Simulation summary

Formula  Symmetry  Theory  Cell volume (hexagonal axes, Z = 3) [Å³]
FeNb3Ti2  R-3m  DFT-r2SCAN  305.8